First-principles data

When the Cl–vacancy pair moving on the O sublattice in Ga2O3 (β-phase, q=+1) is calculated with hybrid DFT (HSE06) (remark: this method missed its lab check), the migration barrier (along [0 1 0]) is 3.94 eV.

We ran DFT (r2SCAN) on Mg5Ca3 (Cmmm) and found that its energy of formation is 0.0 eV per atom.

We ran BLYP on Ruddlesden-Popper TiSr2O4 (remark: the highest polar mode's) and found that its TO phonon at Γ is 500 cm⁻¹.

When a slab model of the (100) surface of TiSiSb (~9 Å thick, indexed on the ordered crystal's axes, outermost Ti replaced by Zr) is calculated with hybrid DFT (HSE06), the work function is 3.9 eV.

We ran DFT (r2SCAN) on LaK5O4 (Immm) and found that its energy above hull is 64 meV/atom, its cohesive energy is 3.74 eV/atom and its density is 3.14 g/cm³.

We ran DFT (r2SCAN) on AuCu2Ni (I4/mmm) and found that its shear modulus is 51.0 GPa, its Young's modulus is 140 GPa, its Poisson ratio is 0.37, its density is 12.5 g/cm³, its hydrostatic bulk modulus is 176 GPa and its universal anisotropy index is 1.6.

We ran DFT (r2SCAN) on Hg2ZnO6Se (P-1) and found that its electrons per atom (filled shells, O 2p) is 5.0 and its band centre from the valence band top (filled shells, O 2p) is -2.83 eV.

When stannite-type ZnCu2GeSe4 is calculated with revTPSS, the energy of formation is -0.3 eV per atom.

When ScNi2Cu (P4/mmm) is calculated with DFT (r2SCAN), the field gradient's asymmetry (Cu) is 0.00, the quadrupole coupling size (Cu) is 12.1 MHz and the highest NQR line (Cu) is 6.07 MHz.

When AlGa3Ag4 (C2/m) is calculated with DFT (r2SCAN), the shear modulus is 15.5 GPa, the Young's modulus is 44.0 GPa, the Poisson ratio is 0.42, the density is 8.20 g/cm³, the hydrostatic bulk modulus is 85.1 GPa and the universal anisotropy index is 6.5.

We ran hybrid DFT (HSE06) on Mg3Se2S (P-3m1) and found that its calculated least direct gap is 3.67 eV.

We ran hybrid DFT (HSE06) on SnCd2GeAs4 (I-4) and found that its calculated smallest direct gap is 0.337 eV.

We ran r2SCAN+rVV10 on melt-quenched amorphous 67.5SiO2·25La2O3·7.5TiO2 (remark: a learned potential made the glass) and found that its harmonic heat capacity (100 K) is 0.204 J/(g K), its harmonic heat capacity (150 K) is 0.296 J/(g K), its harmonic heat capacity (200 K) is 0.367 J/(g K), its harmonic heat capacity (250 K) is 0.424 J/(g K), its harmonic heat capacity (300 K) is 0.469 J/(g K) and its harmonic heat capacity (400 K) is 0.534 J/(g K).

We ran r2SCAN+rVV10 on melt-quenched amorphous Si0.78Zr0.22O1.106N0.596 (remark: a learned potential made the glass; this method failed its lab check; its conductivities tend to be low) and found that its Allen-Feldman thermal conductivity at 300 K is 0.855 W/(m K) and its thermal diffusivity at 300 K is 0.433 mm²/s.

When Sc2C (P6_3/mmc) is calculated with DFT (r2SCAN) (remark: elastically unstable), the elastic constant (C11) is 210 GPa, the elastic constant (C12) is 54.3 GPa, the elastic constant (C13) is -0.6 GPa, the elastic constant (C33) is 156 GPa and the elastic constant (C44) is -8.3 GPa.

When Ca4ZrTa3N8 (R-3m) is calculated with DFT (r2SCAN), the states at the Fermi level per eV per atom of its element (Ca 3d) is 0.17, the states at the Fermi level per eV per atom of its element (Zr 4d) is 0.41, the states at the Fermi level per eV per atom of its element (Ta 5d) is 0.70 and the states at the Fermi level per eV per atom of its element (N 2p) is 0.11.

We ran HISS on CuSO4 (P-42c) (remark: doubtful: it relaxed to a cell whose proportions differ from the given one's by over 8%) and found that its largest spin moment on one atom is 0.843 μB. As measured, CuSO4 (CuSO4 type, Pnma) has an ordered moment of 0.8 μB (for Cu, neutron diffraction).

When IrRh2Fe (I4/mmm) is calculated with DFT (r2SCAN), the sizes of spin moments (with spin-orbit coupling, Fe) is 3.28 μB.

We ran r2SCAN+rVV10 on ZrMgBa2S5 (Cmc2_1) and found that its field gradient Vzz (Mg) is 2.42 ×10²¹ V/m², its field gradient's asymmetry (Mg) is 0.42, its quadrupole coupling size (Mg) is 11.7 MHz, its highest NQR line (Mg) is 3.39 MHz, its field gradient Vzz (Zr) is -8.14 ×10²¹ V/m² and its field gradient's asymmetry (Zr) is 0.54.

When SnGe3I8 (R-3m) is calculated with r2SCAN+rVV10, the nearest neighbours (Ge–I) is 3.01 Å and the nearest neighbours (Sn–I) is 3.14 Å.

When the (101) surface of YTi2Al4 (I4/mmm) (ending in 2 Al over Ti) is calculated with DFT (r2SCAN), the outer atoms move out from slab middle (Al) is -0.10 Å.

When NpCe3Rb3S8 (R-3m) is calculated with r2SCAN+rVV10, the site moments (Ce) is 0.96 μB and the site moments (Np) is 3.01 μB.

When Na3HO (P21/m) is calculated with hybrid DFT (HSE06), the calculated band gap is 3.5 eV.

We ran DFT (r2SCAN) on Ti4GeC2Bi (P-6m2) and found that its reflectance (450 nm) is 44 %, its reflectance (550 nm) is 49 %, its reflectance (633 nm) is 53 % and its reflectance (650 nm) is 53 %.

When Be2YRbF8 (C2/m) is calculated with DFT (r2SCAN), the energy above hull is 68 meV/atom, the cohesive energy is 5.35 eV/atom and the density is 2.95 g/cm³.

When a neutral Ta vacancy (V(Ta)) in W7Ta (Im-3m) (under tantalum-rich conditions) is calculated with DFT (r2SCAN) (remark: ends as W on Ta's site beside a vacancy of W), the defect formation energy is 4.8 eV.

We ran a dielectric-dependent hybrid+SOC on a β-Al1.5In0.25Ga0.25O3/β-AlGaO3 heterostructure, coherently strained to (010)-oriented β-Al1.5In0.25Ga0.25O3 and found that its electron barrier from the first layer into the second is 0.160 eV, its calculated first layer's gap is 6.358 eV and its calculated second layer's gap is 6.339 eV.

When Li6SbTeI (Imm2) is calculated with a learned potential, on a structure that the potential relaxed and DFT didn't, the volume by a learned potential, on a structure that it relaxed and DFT didn't is 23.67 Å³ per atom, the formation energy by a learned potential, on a structure that it relaxed and DFT didn't is -1.001 eV per atom and the energy above rivals by a learned potential, on a structure that it relaxed and DFT didn't is 48 meV per atom.

When Pd3IrZr4 (Pm) is calculated with DFT (r2SCAN), the resistivity times mean free path along worst axis is 22.8 ×10⁻¹⁶ Ω m².

When Ag3Li4KF12 (Im-3) is calculated with DFT (r2SCAN), the absorption of a small sphere in water (400 to 700 nm) is 2.7 μm²/μm³ and the absorption of a small sphere in water (700 to 1350 nm) is 0.22 μm²/μm³.

When Cd2PbSeTe2 (Cm) is calculated with DFT (r2SCAN), the energy of formation is -0.5 eV per atom.

When Mg vacancy in Mg2Al2S5 (P-3m1) is calculated with hybrid DFT (HSE06), the transition level above valence band (0/-2) is 1.04 eV and the transition level below conduction band (0/-2) is 1.89 eV.